Task: estimate the r2SCAN+rVV10 result for LiGdHg<sub>22</sub>Cd<sub>8</sub>S<sub>32</sub> (P-42m, no. 111).
Answer: rigidity modulus 13 GPa and modulus of elasticity 36 GPa

Task: estimate the r2SCAN meta-GGA result for Ti3Ni4Si4 (Immm).
Answer: volume-specific absorption cross-section σ<sub>abs</sub>/V of a small sphere in H₂O (400–700 nm) 14 μm²/μm³ and volume-specific absorption cross-section σ<sub>abs</sub>/V of a small sphere in H₂O (700–1350 nm) 4.6 μm²/μm³